Calculated properties

Within r2SCAN, Ti3CO (space group C2/c) is found to have an electronic density of states at the Fermi level N(EF) of 0.59 per eV per atom.